r2SCAN meta-GGA run on KBaP (space group F-43m, no. 216) finished: formation energy = -0.9 eV/atom